Simulation summary

Ca4OSb2 [P21/m, monoclinic]
functional: r2SCAN+rVV10
unit cell volume: 390.5 Å³
number of atoms in the cell: 14

Mn3NaO6Sb [C2, monoclinic]
functional: r2SCAN+U
unit cell volume (Z = 2): 272.1 Å³

AsSiV [I4mm, tetragonal]
functional: r²SCAN
unit cell volume: 81.30 Å³
number of formula units Z: 2

AsCu3Te4 [I-42m, tetragonal]
functional: r2SCAN+rVV10
unit cell volume: 417.6 Å³
number of atoms in the cell: 16
volume per atom: 26.10 Å³

Cu3AlSiSe5 [Cc]
functional: HSE06
unit cell volume: 857.2 Å³
number of atoms in the cell: 40

As4Ba4CdSn [Cm, monoclinic]
functional: PET-MAD-S 1.6 (machine-learned potential)
unit cell volume: 668.0 Å³
number of formula units Z: 2

C2Mo2Ta [P-3m1, trigonal]
functional: r²SCAN
unit cell volume (Z = 1): 59.30 Å³

As3Ga4In2P3 [Cm, monoclinic]
functional: GGA-PBE
unit cell volume: 575.4 Å³
number of atoms in the cell: 24

NbRu5Si4 [P4/mmm, tetragonal]
functional: WC
unit cell volume (Z = 1): 131.0 Å³
volume per atom: 13.10 Å³

AgMn2Ni3 [P4/mmm, tetragonal]
functional: MS1
unit cell volume: 76.01 Å³
number of atoms in the cell: 6

MnNiSe4 [P2/m, monoclinic]
functional: r2SCAN+rVV10
unit cell volume: 117.2 Å³
number of formula units Z: 1

Al3AsNP [Cm, monoclinic]
functional: MACE-MPA-0 (machine-learned potential)
unit cell volume (24 atoms): 417.9 Å³

Cl3LiRa [R-3c, rhombohedral]
functional: GGA-PBEsol
unit cell volume (hexagonal axes): 700.8 Å³
number of formula units Z: 6
volume per atom: 23.36 Å³

S2W [P63/mmc, hexagonal]
functional: PBE+D3(BJ)
unit cell volume (6 atoms): 104.4 Å³
volume per atom: 17.40 Å³

MgAl2B28 [Cm]
functional: r²SCAN
unit cell volume: 483.6 Å³
number of formula units Z: 2

C14 Cr2Nb
functional: r²SCAN
unit cell volume: 165.6 Å³
number of atoms in the cell: 12